Calculated properties

Q: What does PBEsol+DMFT give for cubic RhTl2F6 in Fm-3m (under uniaxial strain of -1% in the [110] direction)?
A: The electronic heat capacity coefficient γ is 23.706 mJ/(mol K²).

Task: estimate the r2SCAN result for monoclinic In2MgCu2S5 in Cm.
Answer: isochoric heat capacity (50 K) 71 J/(mol K), isochoric heat capacity (100 K) 136 J/(mol K), isochoric heat capacity (200 K) 204 J/(mol K), isochoric heat capacity (298 K) 227 J/(mol K), isochoric heat capacity (600 K) 243 J/(mol K) and isochoric heat capacity (1000 K) 247 J/(mol K)